Formula; Symmetry; Case; Theory; Remark; Result
BiTe2; C2/m, No. 12; -; r2SCAN+rVV10; -; ΔHf -0.2 eV/atom
NbVCP; P6_3mc, No. 186; -; r2SCAN meta-GGA; -; "stiffness coefficient c11 388 GPa; stiffness coefficient c12 121 GPa; stiffness coefficient c13 167 GPa; stiffness coefficient c33 412 GPa; stiffness coefficient c44 204 GPa"
SrZrAs2; R-3m; (10-11) surface, ending in As over Zr; r2SCAN+rVV10; -; electron work function 5.2 eV
CuInSiSe4; I-4, No. 82; -; r2SCAN+rVV10; -; ΔHf -0.5 eV/atom
SrCaCuO3; Imm2, No. 44; -; r2SCAN+U; -; "number of electrons in occupied 3d states per Cu atom 9.3; occupied Cu 3d band centre relative to the VBM -4.02 eV; number of electrons in occupied 2p states per O atom 5.3; occupied O 2p band centre relative to the VBM -2.25 eV"
Tl(0001) on an anti-CdI2-structured Ta2C(01−12) substrate; -; -; r2SCAN+rVV10; -; "ideal work of separation 2.20 J/m2; work of adhesion (limited to the metal's work of cohesion) 0.938 J/m2; contact angle θ 0 degrees; interlayer distance at the interface 1.93 angstrom"
ZnGa2GeP4; I-4, No. 82; temperature: 300; Boltzmann equation in the hybrid HSE06; -; "κl,avg (HSE06, T = 300 K) 60.7 W m⁻¹ K⁻¹; κL along the lowest-κ direction at 300 K (HSE06, BTE) 57.64 W m⁻¹ K⁻¹; lattice thermal conductivity anisotropy ratio κ_max/κ_min at 300 K (BTE, HSE06) 1.08; average phonon broadening relative to mode frequency at 300 K from the BTE with the HSE06 hybrid functional 0.55 %; wave-like tunneling fraction of κL at 300 K from the Boltzmann transport equation with HSE06 0.22 %"
InGaSe3; Cc, No. 9; -; rev-vdW-DF2; doubtful: it includes the strain energy of another functional's geometry; ΔHf -0.5 eV/atom
dimanganese nitride (Mn2N); C2/m, No. 12; -; r2SCAN meta-GGA; -; magnetic moment per atom 0.0 Bohr magnetons per atom
Li2AlBS4; I-4, No. 82; -; r2SCAN meta-GGA; -; harmonic average of the effective mass of holes over crystal directions 0.613 m₀
Na2TlGdO4; Fmmm, No. 69; -; HSE06 hybrid DFT; -; calculated energy gap 2.2 eV
Sr3Al2Ge2; Immm, No. 71; dilute-limit Sb incorporation; r2SCAN meta-GGA; it replaces Ge; "solution enthalpy at the solid solubility limit 0.66 eV; ΔV on adding the solute 8.5 Å³ per solute atom"